According to DFT-r2SCAN, TiGeO₄ (I-4, no. 82) (remark: doubtful: two programs disagree under PBEsol) has a mean distance to the nearest neighbour of 1.749 Å and a lattice constant a of 5.521 Å.
According to DFT-HSE06, MnCr₂VO₆ (P1, no. 1) has a calculated least direct gap of 1.93 eV.
According to r2SCAN+rVV10, Zn₄MnTe₅ (I-4, no. 82) (at 300 K) has a frequency below which heat is carried (50%) of 30 cm-1 and a frequency below which heat is carried (90%) of 67 cm-1.
At the DFT-r2SCAN level, ZrNb3Ir6 (P21/m) shows an energy of formation of -0.7 eV per atom.
According to DFT-r2SCAN, Hf₃RhCu₂ (P4/mmm, no. 123) has an energy of formation of -0.4 eV per atom.
At the DFT-r2SCAN level, ScCoIr₂B (P4/mmm, no. 123) shows a field gradient Vzz (Sc) of -1.91 ×10²¹ V/m², a field gradient's asymmetry (Sc) of 0.00, a quadrupole coupling size (Sc) of 10.2 MHz, a highest NQR line (Sc) of 2.18 MHz, a field gradient Vzz (Co) of -4.20 ×10²¹ V/m² and a field gradient's asymmetry (Co) of 0.00.
According to r2SCAN+rVV10, NH4CN7 (P21) has a mean Bader charge (C) of 1.52 e, a mean Bader charge (H) of 0.50 e and a mean Bader charge (N) of -0.44 e.
According to DFT-r2SCAN, LuY₁₅O₂₄ (C2, no. 5) (at 600 K) has a median free path (heat carriers) of 59 nm, a median speed (heat carriers) of 3.3 km/s and a median lifetime (heat carriers) of 13 ps.
At the WC level, neutral antisite Nb on the Ta sublattice (Nb_{Ta}) (site 1 of 2) in HfTa₂Nb₅N₈ (P1, no. 1) (32-atom cell, from the pure elements) (remark: doubtful: it includes the strain energy of another functional's geometry) shows a defect formation energy of -0.2 eV.
According to DFT-HSE06, C₂H₆N₄S (P-1, no. 2) has a calculated band gap of 5.6 eV.
At the DFT-r2SCAN level, GdRhTe (F-43m) shows an effective density of valence states at 300 K of 8.8e+18 per cm³, a distance to the next valence band of its spin of 0.00 eV and a distance to the valence top of the other spin of 0.22 eV.
At the revPBE level, Ba6Al4(B6O13)(B6O14)(BO3)2 (P-1) shows an energy of formation of -2.6 eV per atom.
According to r2SCAN with HSE06 band edges, Sb vacancy in Ag2BiSbSe4 (Imma) has a transition level above valence band (0/-1) of 0.00 eV, a transition level below conduction band (0/-1) of 0.66 eV, a transition level above valence band (-1/-2) of 0.00 eV, a transition level below conduction band (-1/-2) of 0.66 eV, a transition level above valence band (-2/-3) of 0.01 eV and a transition level below conduction band (-2/-3) of 0.65 eV.
At the DFT-HSE06 level, LiCl₂ (P-1, no. 2) shows a calculated band gap of 4.2 eV.
According to DFT-r2SCAN, Ca2IrSi3 (Fmmm) has an interband ε2 (0.5 eV) of 46, an interband ε2 (0.75 eV) of 54, an interband ε2 (1 eV) of 22, an interband ε2 (1.25 eV) of 16, an interband ε2 (1.5 eV) of 13 and an interband ε2 (2 eV) of 9.9.
According to DFT-r2SCAN, a Mn substitutional on Mg (Mn_{Mg}) (next to 4 Ir, 4 Mg and 3 Si) in Mg₃Ir₂ZnSi₂ (P3m1, no. 156) (1 in 12) has a substitution energy of 0.4 eV.
At the DFT-r2SCAN level, CaIn3 (P63/mmc) shows an interband ε2 (3 eV) of 7.9 and an interband ε2 (5 eV) of 3.9.
According to DFT-r2SCAN, ScNi₂In (P6₃/mmc, no. 194) has an absorption of a small sphere in water (400 to 700 nm) of 18 μm²/μm³ and an absorption of a small sphere in water (700 to 1350 nm) of 6.4 μm²/μm³.
At the DFT-r2SCAN level, Sr₂Rh₂Sn (Fdd2, no. 43) shows a nearest neighbours (Rh–Sn) of 2.60 Å and a nearest neighbours (Sr–Rh) of 3.18 Å.
At the r2SCAN+rVV10 level, amorphous B₀.₅₇Ge₀.₄₃O₁.₇₁₅ (remark: a learned potential made the glass) shows a density of 2.858 g/cm³, a Young's modulus of 34.340 GPa, a mean coordination of the cations of 3.455, a mean bond length of 1.560 Å and a formation energy of -2.122 eV/atom.
According to DFT-r2SCAN, BaIr₄In₂Sn₄ (I-42m, no. 121) has a field gradient Vzz (Ba) of 12.5 ×10²¹ V/m², a field gradient's asymmetry (Ba) of 0.00, a quadrupole coupling size (Ba) of 71.3 MHz, a highest NQR line (Ba) of 35.7 MHz, a field gradient Vzz (In) of -22.2 ×10²¹ V/m² and a field gradient's asymmetry (In) of 0.58.
At the r2SCAN+rVV10 level, C₆H₁₂Br₂N₄NiO₂ (P2₁/c, no. 14) shows an energy above hull of 145 meV/atom, a cohesive energy of 4.35 eV/atom and a density of 2.20 g/cm³.
According to DFT-r2SCAN, Cu₅Zn₂Al₂ (C2/m, no. 12) has a shear modulus of 41.4 GPa, a Young's modulus of 113 GPa, a Poisson ratio of 0.36, a density of 7.42 g/cm³, a hydrostatic bulk modulus of 137 GPa and a universal anisotropy index of 29.
According to DFT-r2SCAN, Co2AuGe4 (R-3m) has a plasma frequency of 5.31 eV, a rms Fermi velocity of 6.28 ×10⁵ m/s, a resistivity times mean free path of 11.2 ×10⁻¹⁶ Ω m², a lowest plasma frequency of 3.04 eV, a highest plasma frequency of 6.14 eV and a resistivity times mean free path along best axis of 8.47 ×10⁻¹⁶ Ω m².